CaScTeSe in R3m, No. 160 was studied in r²SCAN-L, where its calculated bandgap equals 0.00 eV. Within HSE12s, SrCo3 in R-3m, No. 166 is found to have a calculated bandgap of 0.00 eV. Within HSE06, RbInGa2Br8 in P-3, No. 147 is found to have a calculated bandgap of 3.60 eV. RuNi2Zn3 in P4/mmm was studied in HSE06, where its calculated bandgap equals 0.00 eV. Pd2Si in P-62m was studied in mBEEF, where its calculated bandgap equals 0.00 eV. As measured, it has a band gap of 0 eV (a metal, no gap). YSc2InN in P4/mmm, No. 123 (under uniaxial strain of +1.5% in the [110] direction) was studied in HSE06, where its calculated bandgap equals 0.00 eV. Within r2SCAN, TaAs in P63/mmc, No. 194 is found to have a calculated bandgap of 0.00 eV. Within HSE06, ordered Cd0.5Hg0.5Se in Cm, No. 8 is found to have a calculated bandgap of 0.64 eV. Within GW (G₀W₀@PBE), C5H4Br2OS2 in C2/c (at 4 GPa) is found to have a calculated bandgap of 3.58 eV. Within HSE06, a (100) film of Rb2NaMnF6 (about 12 Å thick, with Br for the outermost F) is found to have a calculated bandgap of 0.00 eV. Within r2SCAN, CsNH2SO3 in Pnma, No. 62 is found to have a calculated bandgap of 5.97 eV. AlInGa4P4Sb2 in P1, No. 1 was studied in SOGGA, where its calculated bandgap equals 0.67 eV. Within HSE06, KAuCdS2 in P2/c is found to have a calculated bandgap of 2.98 eV. C3H2N2O3 in P21/c, No. 14 was studied in r²SCAN+rVV10, where its calculated bandgap equals 3.04 eV. Ta5Mo in Cmmm, No. 65 was studied in PBEsol, where its calculated bandgap equals 0.00 eV. Within HSE06, Ge3S5Te in P3m1, No. 156 (cell parameters taken from Hf3S5Te) is found to have a calculated bandgap of 0.00 eV. Y6Te3Se2S in C2/m, No. 12 was studied in HSE06, where its calculated bandgap equals 0.00 eV. BaPbV2O7 in Cc, No. 9 was studied in DD-r²SCANH with spin-orbit coupling, where its calculated bandgap equals 4.96 eV. Within HSE06, Rb2TlGa3F12 in R-3m, No. 166 is found to have a calculated bandgap of 5.98 eV. The (110) surface of TaIr in I41/amd (9.6 Å film) was studied in PBEsol, where its calculated bandgap equals 0.00 eV. IrBr3Cl in Cc was studied in HSE06, where its calculated bandgap equals 0.70 eV. Within HISS+SOC, the ZnSnAsSb (010) surface in Cc, No. 9 (d_slab = 8.6 Å) is found to have a calculated bandgap of 0.98 eV. Within HSE06, KTl2MgF5 in Immm is found to have a calculated bandgap of 4.42 eV. Within HSE06, BaSrAu2S2F2 in P4mm is found to have a calculated bandgap of 1.45 eV.